Calculated properties

Q: What does r²SCAN+rVV10 give for CdCl2-type CdBr2 [R-3m]?
A: The net spin moment is 0.00 μ_B/atom.

Q: What does r²SCAN+U give for LiMnPO$_5$ [C2]?
A: The computed smallest direct band-gap energy E$_g$,dir is 2.26 eV.

Task: estimate the r2SCAN result for RhVO4 [I41md].
Answer: theoretical density 5.96 g/cm^3 and energy of cohesion 5.41 eV per atom

Task: estimate the MACE-MPA-0 (machine-learned potential) result for Sn13Si3 [P3m1].
Answer: lowest zone-center optical phonon frequency (negative if imaginary) 13.52 cm⁻¹